First-principles data

r²SCAN+rVV10 predicts that Mo (110)/CeO2 (111) has an equilibrium interfacial distance d0 of 1.42 angstrom.

r2SCAN meta-GGA gives Mg6ZnIn2 (P-62m) a bulk elastic modulus of 47 GPa.

r²SCAN+rVV10 predicts that NaLiNpSe3 (P21/m) has an electric field gradient (EFG) Vzz at sodium nuclei of 0.198 ×10²¹ V/m², a sodium electric field gradient (EFG) asymmetry parameter of 0.58, an absolute value of the nuclear quadrupole coupling constant of sodium of 0.499 MHz, a highest pure quadrupole resonance frequency of sodium of 0.263 MHz, an electric field gradient (EFG) Vzz at lithium nuclei of 0.04 ×10²¹ V/m² and a lithium electric field gradient (EFG) asymmetry parameter of 0.38.

r2SCAN meta-GGA predicts that Li9NSe3 (Pm-3m) (in the Li9NS3 lattice) has a photon energy at which the absorption coefficient reaches 10 μm⁻¹ of 4.700 eV, an optical reflectivity at a wavelength of 589 nm of 14.99 %, an index of refraction at 589 nm of 2.264, an absorption index k at 589 nm of 0.000, an index of refraction at 193 nm of 2.520 and an absorption index k at 193 nm of 1.733.

r2SCAN meta-GGA predicts that Ti3Mn2Rh (P4/mmm) has a 3d-projected electron count per Ti site in the occupied bands of 2.9, a Ti 3d-band center vs. EF (occupied states) of -2.03 eV, a 3d-projected electron count per Mn site in the occupied bands of 6.0, a Mn 3d-band center vs. EF (occupied states) of -1.63 eV, a 4d-projected electron count per Rh site in the occupied bands of 8.3 and a Rh 4d-band center vs. EF (occupied states) of -3.45 eV.

r2SCAN meta-GGA predicts that YNi5Zn7 (Imm2) has a width of the hyperbolic frequency range of 0.00 eV and an average interband contribution to Im(ε) in the 800–2500 nm range of 43.

r2SCAN meta-GGA predicts that Y3PdAl3 (C2/m) has a distance between the nearest palladium and aluminum atoms of 2.52 angstrom, a distance between nearest aluminum atoms of 2.62 angstrom and a distance between the nearest yttrium and aluminum atoms of 3.05 angstrom.

r2SCAN meta-GGA predicts that D019 Mn3Ga (P6_3/mmc) (300 K) has a size of cubic forces relative to harmonic forces in per cent for classical thermal motion of 17, a four-phonon share of heat-carrying phonon scattering in per cent of 14 and a percentage of κ_lat carried by phonon coherences of 4.

r²SCAN+rVV10 with HSE06 band edges gives an YSF (0001)/rhombohedral Al2O3 (0001) stack a barrier height for holes going from YSF to Al2O3 of 1.61 eV and a barrier height for electrons going from Al2O3 to YSF of -3.06 eV.

r2SCAN meta-GGA predicts that a largely disordered HfPt/a-HfSiO4 stack, with 7 O/nm² at the interface (remark: a learned potential made the glass) has a vacuum work function of the electrode cleaved from the insulator of 4.287 eV.

HSE06+SOC gives magnesium tetraphosphide (P2_1/c) an intrinsic Seebeck coefficient at 900 K with DOS scattering of -215 μV/K.

r2SCAN meta-GGA predicts that MgZrFe4 (F-43m) has an absorptive part of the interband relative permittivity at 0.5 eV of 62, an absorptive part of the interband relative permittivity at 0.75 eV of 63, an absorptive part of the interband relative permittivity at 1 eV of 52, an absorptive part of the interband relative permittivity at 1.25 eV of 33, an absorptive part of the interband relative permittivity at 1.5 eV of 29 and an absorptive part of the interband relative permittivity at 2 eV of 23.